## Tl2PbThS4 (P2/m, no. 10)
r2SCAN+rVV10 shifted to the HSE06 gap results
n(589 nm) at 24° from c: 3.08
index of refraction along b at a wavelength of 589 nm: 3.16
refractive index n at 42° from [100] (λ = 589 nm): 3.19

## KPbF2Br (Cmcm, no. 63), (100) facet, slab thickness = 11.9 Å
HSE06 results
E_vac − E_CBM: 1.95 eV

## La2LuY3Bi6 (C2/m, no. 12)
SOGGA results
average volume per atom: 31.3 Å3/atom

## Ti8AgPdZn2 (I4/mmm), -0.5% uniaxial strain along [001]
r2SCAN results
strain averaged over the two transverse directions: 0.211 %

## Ru2Si on top of CdSe(0001)
r2SCAN results
interfacial energy per unit area (γ_int): 1.22 J/m²

## Ca2WMoO6 (C2/m)
r2SCAN+U results
E_f: -2.66 eV per atom

## Ca4Au4As3P (Cm, no. 8)
PBEsol results
D_calc: 7.801 g/cm3
average nearest-neighbor distance: 2.698 Å
lattice constant a: 17.36 Å
lattice constant b: 4.353 Å
lattice constant c: 7.523 Å
angle β between the conventional lattice vectors a and c: 115.7 °

## Ca2ZnBiAs (P21/m, no. 11), at 300 kelvin
r2SCAN+rVV10 results
median mean free path of heat-carrying phonons: 25 nm
median group velocity v_g of the heat carriers: 1.8 km s⁻¹
median phonon scattering time for heat-carrying modes: 14 ps

## cobalt(II) selenide (Pmmn, no. 59)
r2SCAN+rVV10 results
principal EFG component V_zz at the Co site: -3.25 ×10²¹ V/m²
asymmetry parameter of the electric field gradient at Co: 0.24
magnitude of C_Q(Co): 33.0 MHz
max. NQR freq. (Co): 7.02 MHz
principal EFG component V_zz at the Se site: -4.71 ×10²¹ V/m²
asymmetry parameter of the electric field gradient at Se: 0.67

## BaSr(SeO4)2 (R-3), holes
r2SCAN with spin–orbit coupling results
remark: The holes are so heavy that they may hop rather than move in bands, which the calculation assumes
maximum power factor divided by relaxation time at 300 K: 14 ×10¹⁰ W/(m K² s)
maximum power factor divided by relaxation time at 600 K: 17 ×10¹⁰ W/(m K² s)
maximum power factor divided by relaxation time at 900 K: 16 ×10¹⁰ W/(m K² s)

## Tl2TiO3 (Pnma), holes
r2SCAN with spin–orbit coupling results
Seebeck coefficient (1e+18 cm⁻³ doping, 300 K): 742 uV/K
Seebeck coefficient (1e+19 cm⁻³ doping, 300 K): 544 uV/K
Seebeck coefficient (1e+20 cm⁻³ doping, 300 K): 344 uV/K
Seebeck coefficient (1e+21 cm⁻³ doping, 300 K): 136 uV/K

## MgTa2Ti (P4/mmm, no. 123)
MACE-MPA-0 (machine-learned potential) results
softest optical mode frequency at q = 0 (negative if unstable): 64.48 cm^-1

## rhombohedral chromium(III) sulfide, at 600 kelvin
r2SCAN results
wavenumber below which modes carry 50% of the heat in a polycrystal with 100 nm grains: 92 cm^-1
wavenumber below which modes carry 90% of the heat in a polycrystal with 100 nm grains: 178 cm^-1

## FeI2Br (Imm2, no. 44)
r2SCAN+U+rVV10 results
occupation n_3d per Fe atom: 6.0
occupied Fe 3d band centre relative to the VBM: -5.86 eV
occupation n_5p per I atom: 5.3
occupied I 5p band centre relative to the VBM: -1.99 eV
occupation n_4p per Br atom: 5.5
occupied Br 4p band centre relative to the VBM: -1.92 eV

## K3AlO3 (C2/m, no. 12)
r2SCAN results
average volume per atom: 17.1 Å3/atom

## PtSeBr (C2/m, no. 12)
PBEsol results
average electron effective mass: 0.45 m0

## MgTi3Ru4 (R-3m, no. 166), biaxial ε_∥ = +1%, (0001) plane
r2SCAN+SOC results
average volume per atom: 14.6 Å3/atom

## Ba3Au2Bi4 (C2/m, no. 12)
r2SCAN+rVV10 results
average imaginary part of the interband relative permittivity (800–2500 nm): 17

## monolayer SnS2 in contact with Mg(0001)
r2SCAN+rVV10 with HSE06 band edges results
remark: the sheet didn't stay whole; this method failed a lab check: a barrier's change between two contacts, against spectra
Schottky barrier Φ_n: -0.516 eV
Schottky barrier Φ_p: 2.98 eV

## Ga2Ge2O7 (C2/m, no. 12), (010) facet, slab thickness = 8.5 Å
HSE06 results
E_vac − E_CBM: 4.43 eV

## PdPt14As (Amm2)
r2SCAN results
shortest Pt–As bond length: 2.57 Å
Pt–Pt nearest-neighbor distance: 2.68 Å
shortest Pd–As bond length: 2.73 Å

## sodium uranate(V) (Pnma, no. 62), at 300 kelvin
r2SCAN+U results
wavenumber below which modes carry 50% of the heat in a polycrystal with 100 nm grains: 70 cm^-1
wavenumber below which modes carry 90% of the heat in a polycrystal with 100 nm grains: 313 cm^-1

## Y2PdAl6 (P-3m1)
r2SCAN results
plasma energy ħω_p: 3.94 eV
√⟨v_F²⟩: 5.33 ×10⁵ m/s
ρ·λ: 18.3 ×10⁻¹⁶ Ω m²
smallest principal plasma frequency: 3.72 eV
ω_p,max: 4.04 eV
resistivity–mean free path product along the best axis: 18.1 ×10⁻¹⁶ Ω m²

## Ti3NbRu4 (P4/mmm, no. 123)
PBEsol results
E_f: -0.62 eV per atom